DFT results

We ran HSE06 on CsAgP₂O₆ (P2₁/c) and found that its unit cell volume (Z = 4) is 683.6 Å³.
We ran vdW-DF on the tin oxide SnO (F-43m) and found that its conventional cell volume (Z = 4) is 177.5 Å³.
We ran PBE+D3(BJ) on the mercury telluride HgTe (P3₂21) and found that its conventional cell volume (6 atoms) is 181.0 Å³ and its volume per atom is 30.16 Å³.
We ran HISS on Hf2TaNbGe2 (Immm) and found that its unit cell volume (12 atoms) is 217.2 Å³ and its volume per atom is 18.10 Å³.
When the niobium chromium phosphide NbCrP (P-62m) is calculated with MACE-MPA-0 (machine-learned potential), the conventional cell volume (Z = 3) is 119.5 Å³.
We ran PBE on the cesium silver chloride CsAgCl₃ (I4/mmm) and found that its cell volume V is 603.6 Å³, its number of atoms in the cell is 20 and its volume per atom is 30.18 Å³.
When the sodium chromium oxide Na₆Cr₂O₉ (Fm-3m) is calculated with r²SCAN, the conventional cell volume is 959.5 Å³ and the number of formula units Z is 4.
When the barium ruthenium iron sulfide BaRuFeS₆ (P-6m2) is calculated with LDA, the volume of the unit cell is 189.0 Å³ and the number of atoms in the cell is 9.
When the magnesium mercury zinc sulfide Mg₂HgZn₃S₆ (P3m1) is calculated with HSE06, the unit-cell volume (Z = 1) is 261.8 Å³.
We ran PET-OMat-S (machine-learned potential) on the Sc-Ru-Ni compound Sc₃Ru₂Ni (Cmmm) and found that its unit-cell volume (12 atoms) is 195.7 Å³.
When K3Cl2I (P-3m1) is calculated with r²SCAN, the unit cell volume is 211.4 Å³ and the number of atoms in the cell is 6.
We ran PBEsol on Zn₅SnS₅Se (Pm) and found that its unit-cell volume (Z = 1) is 255.1 Å³ and its volume per atom is 21.26 Å³.
We ran SevenNet-0 (machine-learned potential) on layered LiCoO₂ and found that its conventional cell volume (hexagonal axes) is 97.98 Å³ and its number of atoms in the cell is 12.
We ran PBE on the lithium lead oxide Li₈PbO₆ (R-3) and found that its unit cell volume (hexagonal axes, 45 atoms) is 428.8 Å³.
When the chromium ruthenium telluride CrRuTe₃ (P2/m) is calculated with r²SCAN+rVV10, the unit cell volume (Z = 16) is 1866 Å³.
We ran r²SCAN+rVV10 on La4Ir2I (R-3m) and found that its unit cell volume (hexagonal axes) is 688.4 Å³ and its number of atoms in the cell is 21.
We ran r²SCAN on CaSO₄ (I4₁/a) and found that its cell volume V (24 atoms) is 273.6 Å³ and its volume per atom is 11.40 Å³.
We ran r²SCAN on the Ca-Cu-Zn-Al compound Ca₂Cu₃Zn₈Al₆ (Cmcm) and found that its cell volume V is 1192 Å³ and its number of formula units Z is 4.
We ran PET-OMAD-S (machine-learned potential) on the gallium aluminum nitride GaAl₃N₄ (Cm) and found that its unit cell volume is 171.2 Å³ and its number of formula units Z is 2.
When CaF2-type FeSi₂ is calculated with rSCAN, the cell volume V is 153.9 Å³ and the number of atoms in the cell is 12.
When the copper vanadium fluoride CuVF₆ (R-3) is calculated with B3PW91, the unit cell volume (hexagonal axes) is 327.4 Å³ and the number of atoms in the cell is 24.
We ran r²SCAN+rVV10 on the platinum molybdenum telluride PtMoTe (P4/nmm) and found that its unit-cell volume (6 atoms) is 116.8 Å³ and its volume per atom is 19.47 Å³.
We ran r²SCAN+D3(BJ) on Sc3GaO (P63/mmc) and found that its conventional cell volume (Z = 2) is 162.8 Å³.
We ran r²SCAN on MgZnSiO₄ (R3) and found that its unit-cell volume (hexagonal axes) is 1566 Å³, its number of atoms in the cell is 126 and its volume per atom is 12.43 Å³.
When the beryllium lead fluoride BePbF₄ (Pnma) is calculated with rev-vdW-DF2, the volume of the conventional unit cell (24 atoms) is 347.5 Å³ and the volume per atom is 14.48 Å³.
We ran PBEsol on the La-Co-Ni compound LaCoNi (Imma) and found that its unit cell volume (12 atoms) is 217.9 Å³ and its volume per atom is 18.16 Å³.
We ran r²SCAN+rVV10 on Fr2CsScBr6 (Fm-3m) and found that its unit-cell volume (Z = 4) is 1685 Å³ and its volume per atom is 42.13 Å³.
We ran r²SCANh on the scandium silver nitride Sc₃AgN (I4/mcm) and found that its volume of the unit cell (20 atoms) is 342.2 Å³ and its volume per atom is 17.11 Å³.
We ran r²SCAN+U on CsGeVF₆ (P1) and found that its cell volume is 168.8 Å³ and its number of formula units Z is 1.
When Na₂TiTeO₆ (Fm-3m) is calculated with PBEsol, the unit cell volume is 455.9 Å³ and the number of atoms in the cell is 40.
We ran PBE on Ge₂ZrTiO₆ (I4mm) and found that its unit cell volume is 280.9 Å³ and its number of atoms in the cell is 20.
We ran r²SCAN on the calcium magnesium sulfide CaMgS₂ (R-3m) and found that its unit cell volume (hexagonal axes) is 243.0 Å³ and its number of atoms in the cell is 12.